DFT results

orthorhombic Co3Cu3Sn2 (space group Pmmm, no. 47); BLYP; net magnetization: 0.11 Bohr magnetons per atom